Calculations on TaIr2Ga [I4/mmm] with HSE12s yield a unit-cell volume of 118.5 Å³ and a number of atoms in the cell of 8. Calculations on PtTe2 [Pa-3] with PET-OMAD-S (machine-learned potential) yield a unit cell volume (Z = 4) of 287.0 Å³. With DFT-r2SCAN, we obtain for Cr2PdPt6 [C2/m] a volume of the unit cell (Z = 2) of 267.1 Å³. Calculations on Ge2Si2TiZr [C2] with PET-OMAD-S (machine-learned potential) yield a volume of the conventional unit cell of 190.3 Å³ and a number of formula units Z of 2. Calculations on HfZr3Nb4N4 [I4mm] with r2SCAN+SOC yield a cell volume V of 344.8 Å³ and a number of formula units Z of 2. Calculations on Ba3Cu2F4Se2 [I4/mmm] with DFT-HSE06 yield a cell volume (22 atoms) of 450.1 Å³. With DFT-r2SCAN, we obtain for CaPt5 [P6/mmm] a unit cell volume (Z = 1) of 108.8 Å³ and a volume per atom of 18.14 Å³. Calculations on SnSr2Te3 [P-3m1] with r2SCAN50 yield a conventional cell volume (Z = 1) of 213.8 Å³. With DFT-r2SCAN, we obtain for GeMo3 [P4/mmm] a conventional cell volume (4 atoms) of 60.87 Å³ and a volume per atom of 15.22 Å³. With DFT-r2SCAN, we obtain for C7NbTa6 [R-3m] a unit cell volume (hexagonal axes, 42 atoms) of 468.9 Å³. Calculations on AlAs2Bi2Ga3 [Cmm2] with DFT-r2SCAN yield a cell volume of 434.6 Å³ and a number of atoms in the cell of 16. With DFT-r2SCAN, we obtain for Ga4La2MgNi3 [P-4m2] a unit-cell volume of 185.8 Å³ and a number of formula units Z of 1. Calculations on Hf3S5Se3Ti [Cm] with rVV10 yield a unit cell volume of 555.3 Å³, a number of formula units Z of 2 and a volume per atom of 23.14 Å³. Calculations on Mg8Pt2Ni [C2/m] with DFT-PBEsol yield a cell volume V (Z = 2) of 396.0 Å³. Calculations on BSc2 [R-3m] with DFT-PBEsol yield a unit cell volume (hexagonal axes) of 165.0 Å³ and a number of formula units Z of 3. With r2SCAN+rVV10, we obtain for CmTe2 [P4/nmm] a cell volume V (6 atoms) of 178.3 Å³ and a volume per atom of 29.71 Å³. With DFT-PBEsol, we obtain for BaF6Th [Fm-3m] a cell volume V (32 atoms) of 884.3 Å³. With DFT-r2SCAN, we obtain for CoFe4Hf5 [P4/mmm] a conventional cell volume of 155.1 Å³, a number of atoms in the cell of 10 and a volume per atom of 15.51 Å³. With DFT-r2SCAN, we obtain for Al4Ru5Ti [P4/mmm] a unit-cell volume of 135.0 Å³, a number of atoms in the cell of 10 and a volume per atom of 13.50 Å³. With DFT-PBEsol, we obtain for InLi2Ni [F-43m] a unit cell volume (Z = 4) of 229.5 Å³. With DFT-r2SCAN, we obtain for BaO4S [I4_1/amd] a volume of the conventional unit cell (24 atoms) of 385.2 Å³. With r2SCAN+rVV10, we obtain for Tl2AuGaSe4 [I4/mcm] a unit cell volume of 842.6 Å³ and a number of atoms in the cell of 32. With PET-OMat-S (machine-learned potential), we obtain for OsSbSe [P2_1/c] a unit cell volume (Z = 4) of 246.8 Å³. With MS-B86bl, we obtain for FeTa7 [Im-3m] a volume of the conventional unit cell of 268.9 Å³ and a number of formula units Z of 2. With DFT-r2SCAN, we obtain for Co2Er2Pb [Cmmm] a unit cell volume (Z = 2) of 207.3 Å³. Calculations on CuHfNbTa [F-43m] with SevenNet-l3i5 (machine-learned potential) yield a unit cell volume of 281.2 Å³, a number of formula units Z of 4 and a volume per atom of 17.57 Å³. Calculations on zero-dimensional perovskite Br6Cs4Pb [R-3c] with AM05 yield a volume of the unit cell (hexagonal axes, 66 atoms) of 2931 Å³ and a volume per atom of 44.41 Å³. Calculations on Cl4Zr [P2_1/c] with r2SCAN+D4 yield a unit cell volume of 268.1 Å³ and a number of atoms in the cell of 10. Calculations on WO3 [P4/nmm] with rev-vdW-DF2 yield a volume of the unit cell (8 atoms) of 111.3 Å³. With DFT-r2SCAN, we obtain for FrHPO3F [P-1] a unit cell volume (Z = 2) of 241.2 Å³ and a volume per atom of 17.23 Å³. With DFT-r2SCAN, we obtain for GaAl3SbPAs2 [Amm2] a cell volume of 379.7 Å³ and a number of atoms in the cell of 16. With DFT-HSE06, we obtain for AgBr2Se6 [P-1] a unit cell volume (Z = 1) of 274.3 Å³.